First-principles data

| compound | symmetry | theory | elastic stiffness constant C11 [GPa] | elastic stiffness constant C12 [GPa] | elastic stiffness constant C13 [GPa] | elastic stiffness constant C33 [GPa] | elastic stiffness constant C44 [GPa] | elastic stiffness constant C14 [GPa] |
|---|---|---|---|---|---|---|---|---|
| Ba2Rh4InSn | P-3m1 | r²SCAN | 168 | 83.7 | 24.1 | 89.8 | 10.9 | -2.0 |
| Ca3Ni8Cu | #166 | r²SCAN | 178 | 85.8 | 67.4 | 194 | 51.3 | 8.5 |